Simulation summary

Task: estimate the r²SCAN+U result for LaMoO4 (#125).
Answer: largest spin moment within a sphere 0.47 μB

Task: estimate the r²SCAN+U result for RbU3O9 (#65).
Answer: largest spin moment within a sphere 0.90 μB

As measured, NiSO4 (CrVO4 type, Cmcm) has an ordered moment of 2.1 μB (for Ni, neutron diffraction).
Task: estimate the r²SCAN+U result for NiSO4 (Pnma).
Answer: largest spin moment within a sphere 1.72 μB, mean spin splitting in the top 1 eV of filled states 0.026 eV, mean spin splitting in the bottom 1 eV of empty states 0.004 eV and best other order less best altermagnet 1.1 meV per magnetic atom

Task: estimate the r²SCAN result for Ti4Pt2Cu3 (#164).
Answer: largest spin moment within a sphere 0.53 μB

Task: estimate the r²SCAN+U result for Ni2O(SO4) (#12).
Answer: largest spin moment within a sphere 1.69 μB and best other order less best altermagnet -5.9 meV per magnetic atom

Q: What does r²SCAN+U give for Na2Fe(SO4)F3 (P21/m)?
A: The largest spin moment within a sphere is 4.03 μB, the mean spin splitting in the top 1 eV of filled states is 0.026 eV, the mean spin splitting in the bottom 1 eV of empty states is 0.00 eV and the best other order less best altermagnet is -0.2 meV per magnetic atom.

Task: estimate the r²SCAN result for Gd2MgO2Se2 (#137).
Answer: largest spin moment within a sphere 6.85 μB and best other order less best altermagnet -4.8 meV per magnetic atom

Task: estimate the r²SCAN result for Ti2AuIn (P4/mmm).
Answer: largest spin moment within a sphere 0.85 μB

Q: What does r²SCAN+U+rVV10 give for dittmarite-type NH4NiPO4·H2O?
A: The largest spin moment within a sphere is 1.72 μB and the best other order less best altermagnet is -1.1 meV per magnetic atom.

Q: What does r²SCAN give for Sr2Ca4La (#156)?
A: The largest spin moment within a sphere is 0.27 μB.

Q: What does r²SCAN+U give for InCrWO6 (#163)?
A: The largest spin moment within a sphere is 2.41 μB.

Q: What does r²SCAN+U give for MgAlCrO4 spinel (#74)?
A: The largest spin moment within a sphere is 2.44 μB and the best other order less best altermagnet is -1.2 meV per magnetic atom.

Task: estimate the r²SCAN result for Y3Zr (#187).
Answer: largest spin moment within a sphere 0.34 μB

Task: estimate the r²SCAN result for Tl2MnInO6 (#1).
Answer: largest spin moment within a sphere 3.22 μB

Q: What does r²SCAN give for Mg2Co2Ge (#127)?
A: The largest spin moment within a sphere is 1.31 μB and the best other order less best altermagnet is -24 meV per magnetic atom.

Task: estimate the r²SCAN result for SrCuF4 (#140).
Answer: largest spin moment within a sphere 0.76 μB and best other order less best altermagnet -1.2 meV per magnetic atom

Task: estimate the r²SCAN result for SrMnRuP2 (#119).
Answer: largest spin moment within a sphere 2.98 μB

Q: What does r²SCAN give for MgCr2Pd9 (#123)?
A: The largest spin moment within a sphere is 3.41 μB.

Q: What does r²SCAN+U give for CuMg2O3 (#71)?
A: The largest spin moment within a sphere is 0.68 μB.

Q: What does r²SCAN+U give for Ca4CoO6 (#167)?
A: The largest spin moment within a sphere is 1.06 μB, the mean spin splitting in the top 1 eV of filled states is 0.021 eV, the mean spin splitting in the bottom 1 eV of empty states is 0.022 eV and the best other order less best altermagnet is 0.3 meV per magnetic atom.

Task: estimate the r²SCAN+rVV10 result for MnAs2Te4 (#12).
Answer: largest spin moment within a sphere 4.34 μB

Task: estimate the r²SCAN result for filled skutterudite EuFe4Sb12.
Answer: largest spin moment within a sphere 6.89 μB

Q: What does r²SCAN give for Y2Mg3Fe2 (Cmmm)?
A: The largest spin moment within a sphere is 2.58 μB.

Q: What does r²SCAN+U+rVV10 give for Rb4MnSbCl12 (#123)?
A: The largest spin moment within a sphere is 3.76 μB.